Calculated properties

Formula & Space group & Theory & Unit-cell volume (Z = 4) [Å³] \\
\hline
ZrICl & C2/m & PET-OMAD-S+D3(BJ) (machine-learned potential) & 291.6 \\